First-principles data

1. La2Cu (Pnnm): BLYP unit-cell volume (6 atoms) 205.4 Å³, volume per atom 34.24 Å³
2. CaB6 (Pm-3m): RPBE unit-cell volume (Z = 1) 72.94 Å³
3. MnPtGe (P6̄m2, no. 187): DFT-r2SCAN unit-cell volume 46.41 Å³, number of formula units Z 1
4. WO3 (Pnma): HSE06+D3 unit-cell volume (Z = 4) 200.0 Å³, volume per atom 12.50 Å³
5. Cu₃(PO₄)₂·H₂O (C2/c, no. 15): r²SCAN+U unit-cell volume 1300 Å³, number of formula units Z 8
6. Fr₂KLaI₆ (Fm3̄m, no. 225): DFT-HSE06 unit-cell volume 2222 Å³, number of atoms in the cell 40
7. TiSiC₂ (R3m, no. 160): DFT-r2SCAN unit-cell volume (hexagonal axes) 140.8 Å³, number of formula units Z 3
8. Lu16Zr15PO55N (Pm): DFT-r2SCAN unit-cell volume (88 atoms) 1367 Å³, volume per atom 15.53 Å³
9. AlHf₂NbO₈ (I4̄m2, no. 119): AM05 unit-cell volume (Z = 2) 286.8 Å³
10. Li₂MgMn₃O₈ (R3̄m, no. 166): PET-OMat-S (machine-learned potential) unit-cell volume (hexagonal axes, 42 atoms) 431.8 Å³
11. Cs₂Al₂As₂O₇ (Imm2, no. 44): MACE-MPA-0 (machine-learned potential) unit-cell volume (26 atoms) 510.5 Å³
12. Ti₈O₁₁ (C2/m, no. 12): r²SCAN+U unit-cell volume 424.1 Å³, number of atoms in the cell 38
13. PdNi₃ (Pmmn, no. 59): PET-OMat-S (machine-learned potential) unit-cell volume (8 atoms) 96.20 Å³, volume per atom 12.02 Å³
14. Ti3Ru5 (P-6m2): PET-OMAD-S (machine-learned potential) unit-cell volume (Z = 1) 113.1 Å³
15. TiCuGeAs (P4/nmm, no. 129): DFT-r2SCAN unit-cell volume (8 atoms) 121.1 Å³
16. Au₂HgSiSe₄ (I4̄2m, no. 121): HISS unit-cell volume (Z = 2) 401.0 Å³
17. Zn₅InTe (P4/mmm, no. 123): DFT-HSE06 unit-cell volume (7 atoms) 142.0 Å³
18. Pb₄Sn₂S₂TeSe₃ (C2, no. 5): HSE12 unit-cell volume 692.9 Å³, number of atoms in the cell 24
19. Nb₂VCN₂ (I4/mmm, no. 139): DFT-PBE unit-cell volume 125.7 Å³, number of formula units Z 2
20. Cs3KRa4Bi4Te4O24 (P-42m): DFT-PBEsol unit-cell volume 631.2 Å³, number of atoms in the cell 40
21. PbMgAsO4Cl (C2/c): SevenNet-l3i5 (machine-learned potential) unit-cell volume 526.2 Å³, number of formula units Z 4
22. Y₃Zn₂Ga (P4/mmm, no. 123): DFT-r2SCAN unit-cell volume (Z = 1) 136.0 Å³
23. Pb₂ScNbO₆ (Amm2, no. 38): RPBE unit-cell volume 295.6 Å³, number of formula units Z 2
24. ScNi₄Sn (F4̄3m, no. 216): DFT-PBEsol unit-cell volume 315.6 Å³, number of atoms in the cell 24
25. GaAl2P3 (I-4m2): PET-MAD-S 1.6+D3(BJ) (machine-learned potential) unit-cell volume 241.7 Å³, number of formula units Z 2, volume per atom 20.14 Å³
26. Ga₅O₆ (P2/m, no. 10): DFT-r2SCAN unit-cell volume (22 atoms) 253.9 Å³
27. K₂AgAuS₂ (C2/m, no. 12): DFT (LDA) unit-cell volume (12 atoms) 291.2 Å³, volume per atom 24.26 Å³
28. AlB3N4 (P-6m2): PBE+D3(BJ) unit-cell volume (Z = 1) 82.62 Å³
29. Cs3Co2F9 (C2/c): DFT-HSE06 unit-cell volume 1104 Å³, number of atoms in the cell 56
30. powellite (CaMoO₄): rVV10 unit-cell volume 316.8 Å³, number of atoms in the cell 24
31. MgSn₂O₅ (Cmcm, no. 63): r²SCAN+rVV10 unit-cell volume 412.5 Å³, number of formula units Z 4
32. In3Sn2Bi2 (Immm): r²SCAN+rVV10 unit-cell volume (14 atoms) 397.5 Å³